ScSb3S6 (P21/m, monoclinic); r²SCAN; computed band gap: 1.34 eV
RuRhPt2 (P4mm); r²SCAN; computed band gap: 0.00 eV